DFT results

At the r2SCAN+rVV10 level, ZrSn2O6 in No. 60 shows a magnetic moment of 0.00 μB/formula unit.
According to r2SCAN+rVV10, MgIn2Te3I2 in No. 156 has a magnetic moment of 0.00 μB/formula unit.
At the HSE06 level, Na4Ga2S5 in P21/c shows a magnetic moment of 0.00 μB/formula unit.
According to r2SCAN+rVV10, MgSb2Te4 in No. 164 has a magnetic moment of 0.00 μB/formula unit.
According to r2SCAN+rVV10, Cs3Pa2UAs6 in No. 12 has a magnetic moment of 0.00 μB/formula unit.
At the r2SCAN+U level, Zn2Fe7O12 in No. 141 shows a magnetic moment of 26.00 μB/formula unit.
At the rev-vdW-DF2 level, GaAsSe3 in No. 36 shows a magnetic moment of 0.00 μB/formula unit.
According to r2SCAN+rVV10, MnBe5P4 in No. 82 has a magnetic moment of 0.00 μB/formula unit.
According to BEEF-vdW, Sr2Mn4PbSi3 in No. 38 (remark: another spin order may be lower) has a magnetic moment of 7.78 μB/formula unit.
According to r²SCAN, ZnTiN2 (zinc titanium nitride) in No. 26 has a magnetic moment of 0.00 μB/formula unit.
According to r²SCAN, BeB12N2 in No. 166 has a magnetic moment of 0.00 μB/formula unit.
According to r²SCAN, Ag4Ni5O10 in P3m1 has a magnetic moment of 4.00 μB/formula unit.
At the GGA-PBE level, Sr3Al2Ge2 in No. 71 shows a magnetic moment of 0.00 μB/formula unit.
At the r2SCAN+rVV10 level, PbSb2O6-type strontium metaantimonate in No. 162 shows a magnetic moment of 0.00 μB/formula unit.
At the r²SCAN level, ZrCr2CP in No. 63 shows a magnetic moment of 0.71 μB/formula unit.
According to HSE06, K2Na2O(O2) in No. 187 has a magnetic moment of 0.00 μB/formula unit.